formula & space group & theory & result \\
\hline
rhombohedral CSi3 & R3m & SCAN & volume of the unit cell (hexagonal axes, Z = 3) 175.1 Å³; volume per atom 14.59 Å³ \\
orthorhombic CrIr & Cmmm & r2SCAN+rVV10 & volume of the unit cell 102.0 Å³; number of formula units Z 4 \\